At the PBEsol+DMFT level, VCr$_2$Mn [F-43m] shows an electronic specific heat coefficient C$_{el}$/T of 12.608 mJ/(mol K²).
According to PBEsol+DMFT, the (110) Pd$_5$Cu$_4$ surface [I4/mmm] (film 5.7 angstroms in thickness) has an electronic specific heat coefficient C$_{el}$/T of 9.810 mJ/(mol K²).
At the PBEsol+DMFT level, VWS4 [#8] (in the unit cell of WMoS4) shows an electronic specific heat coefficient C$_{el}$/T of 8.010 mJ/(mol K²).
At the PBEsol+DMFT level, Ni$_3$SnN [Pm-3m] (biaxial ε$_∥$ = -1.5%, (111) plane) shows an electronic specific heat coefficient C$_{el}$/T of 10.310 mJ/(mol K²).